DFT results

## ErFe2Ge2 [I4/mmm, #139], (001) surface plane, terminated by Ge over 2 Fe
r2SCAN meta-GGA results
WF: 4.6 eV

## Na4O(CO3) [P1, #1]
HSE06 hybrid DFT results
calculated E_gap: 3.3 eV

## Sc5Co2Pt [I4/mcm, #140]
r2SCAN meta-GGA results
average Co spin magnetic moment within the atomic sphere: 0.68 Bohr magnetons

## ScHfPd4Si2 [Amm2, #38]
r2SCAN meta-GGA results
real relative permittivity (n² − k²) at 633 nm: 3.4
imaginary part of the dielectric function at 633 nm: 19

## CsVBr3 [P63/mmc]
r2SCAN+U+rVV10 results
mean Bader effective charge QB of Cs: 0.86 e
mean Bader effective charge QB of V: 1.33 e
mean Bader effective charge QB of Br: -0.73 e

## K3Y2HfS6 [C2/m]
r2SCAN meta-GGA results
width of the photon-energy range with hyperbolic dispersion: 0.40 eV
mean imaginary part of the interband dielectric function from 800 to 2500 nm: 0.22

## C4H4CuN3O3 [Pnma]
r2SCAN and r2SCAN+rVV10 results
largest ωLO among the polar modes: 3225 cm-1

## Hf3Cu4Si2 [P-62m, #189]
r2SCAN meta-GGA results
vibrational free energy at 50 K: 36 meV/atom
vibrational free energy at 100 K: 32 meV/atom
vibrational free energy at 200 K: 16 meV/atom
vibrational free energy at 298 K: -12 meV/atom
vibrational free energy at 600 K: -137 meV/atom
vibrational free energy at 1000 K: -362 meV/atom

## ilmenite-type MgSnO3 [R-3]
the Bethe-Salpeter equation (on r2SCAN's bands, from G0W0's gap) results
calculated excitation energy of the lowest bright exciton (using the G0W0 quasiparticle gap): 5.23 eV

## CaLaGa [P63/mmc]
r2SCAN meta-GGA results
imaginary dielectric function ε2 (interband only) at 3 eV: 9.0
imaginary dielectric function ε2 (interband only) at 5 eV: 6.7

## Y2Pt6Ge [P-3m1, #164]
r2SCAN meta-GGA results
yttrium 4d occupation number per atom: 2.0
occupied Y 4d band center relative to the Fermi level: -3.32 eV
platinum 5d occupation number per atom: 9.0
occupied Pt 5d band center relative to the Fermi level: -3.42 eV
germanium 4s occupation number per atom: 1.3
occupied Ge 4s band center relative to the Fermi level: -10.18 eV

## Ca2Ag4In5 [Immm, #71]
r2SCAN meta-GGA results
imaginary dielectric function ε2 (interband only) at 0.5 eV: 94
imaginary dielectric function ε2 (interband only) at 0.75 eV: 59
imaginary dielectric function ε2 (interband only) at 1 eV: 39
imaginary dielectric function ε2 (interband only) at 1.25 eV: 28
imaginary dielectric function ε2 (interband only) at 1.5 eV: 27
imaginary dielectric function ε2 (interband only) at 2 eV: 20

## Zr2TaVN4 [P3m1, #156]
r2SCAN meta-GGA results
electrical resistivity at 300 K: 98 μΩ-cm

## 4H-SiC [P63mc], F on C's site next to interstitial N
HSE06 hybrid DFT results
remark: F_C–N_i can rearrange into a lower defect; N_i can rearrange into a lower defect
pairing energy (isolated defects minus complex) for EF at midgap: 4.04 eV
pairing energy (isolated defects minus complex) for EF at the CBM: 2.55 eV
pairing energy (isolated defects minus complex) for neutral pair from neutral constituents: 3.76 eV

## YHf2Ir3 [P4/mmm]
r2SCAN meta-GGA results
imaginary dielectric function ε2 (interband only) at 3 eV: 12
imaginary dielectric function ε2 (interband only) at 5 eV: 15

## RhAuZn2 [P4/mmm]
r2SCAN meta-GGA results
bare Drude plasma energy: 5.77 eV
lowest of the three principal unscreened plasma energies: 4.88 eV
lowest plasmon energy: 12.53 eV
plasmonic quality factor −ε1/ε2 at 633 nm: 0.68
solar absorptivity of the opaque material: 35 %
luminous transmittance of a 10 nm thick film: 31 %

## Nb3MoAl4 [P-1, #2]
SevenNet-0 (machine-learned potential) results
polycrystalline transverse sound velocity: 1.586 km/s
elastic Debye temperature θD: 210.6 K

## Zr3Ru2Rh [P4/mmm]
r2SCAN meta-GGA results
distance between the nearest zirconium and ruthenium atoms: 2.81 Å
distance between the nearest zirconium and rhodium atoms: 2.83 Å

## Gd7RuI12 [R-3, #148]
r2SCAN+rVV10 results
Ru-site Vzz: -12.8 ×10²¹ V/m²
(Vxx − Vyy)/Vzz at the Ru site: 0.01
magnitude of CQ(Ru): 142 MHz
position of the highest-frequency peak in the ruthenium NQR spectrum: 42.7 MHz

## Sc3InO [Pmmm, #47]
r2SCAN meta-GGA results
remark: metallic, and in good metals electrons carry most of the heat
Wiedemann–Franz electronic thermal conductivity at 300 K: 25 W/(m·K)
Pugh's ratio B/G: 1.95
longitudinal sound velocity vL: 5.72 km/s
transverse speed of sound: 3.16 km/s
average elastic wave velocity vm: 3.52 km/s
Debye temperature: 400 K
glass limit of κ_lat: 0.97 W/(m·K)

## Ca2Cu [Pnma]
r2SCAN meta-GGA results
width of the photon-energy range with hyperbolic dispersion: 0.00 eV
mean imaginary part of the interband dielectric function from 800 to 2500 nm: 36

## Rb3Pr3P4S16 [P-1, #2], Pr vacancy defect (Vac_Pr), Wyckoff site 2i, x = 0.25, y = 0.47, z = 1.0
r2SCAN+rVV10 with HSE06 band edges results
remark: further charges may be stable
spectral width of the emission at T = 300 K (e⁻ capture, initial q = -2): 0.47 eV

## film of WN(10-10) on NbP(001), fit 2
r2SCAN+rVV10 results
d_min (film–substrate): 2.06 Å

## Ba2PrSbO6 [Fm-3m, #225]
r2SCAN meta-GGA results
ΔEf: -2.8 eV atom⁻¹

## Hf5Ti3Ru2 [P1]
r2SCAN meta-GGA results
volumetric mass density: 11.11 g/cm3
avg. NN distance rNN: 2.714 Å
lattice parameter along the a axis: 5.567 Å
cell length b: 5.643 Å
length of lattice vector c: 6.408 Å
mean separation ⟨d⟩ between titanium and its 14 closest neighbors: 3.097 Å

## Si-wadeite (K2Si4O9)
r2SCAN meta-GGA results
cohesive energy (Ec): 5.90 eV atom⁻¹

## In4NAs3 [Pmm2, #25]
DFT (PBEsol) results
ΔEf: 0.0 eV atom⁻¹

## NiRh4Zn5 [P4/mmm]
r2SCAN meta-GGA results
mean Bader atomic volume of nickel: 12.2 Å3
mean Bader atomic volume of rhodium: 16.1 Å3
mean Bader atomic volume of zinc: 10.6 Å3

## PtO2N2 [R-3m, #166], O vacancy defect (Vac_O)
r2SCAN+rVV10 with HSE06 band edges results
E(0/1−) - E_VBM: 2.33 eV
E_CBM - E(0/1−): 1.02 eV
E(1−/2−) - E_VBM: 3.31 eV
E_CBM - E(1−/2−): 0.04 eV

## delafossite ScCuO2 [R-3m], -2.4% uniaxial strain along [1-100], other dimensions held
r2SCAN meta-GGA results
strain energy per atom: 5.287 meV/atom
longitudinal stress in uniaxial tension (+) or compression (−): -5.641 GPa

## Cmcm Zr3AlN(021) on Fm-3m MgS(100)
r2SCAN+rVV10 with HSE06 band edges results
remark: this method failed a lab check: a barrier's change between two metals on one substrate
n-SBH: 0.42 eV
p-SBH: 3.41 eV

## RbYPo2 [R-3m, #166]
HSE06 hybrid DFT results
calculated E_gap: 1.7 eV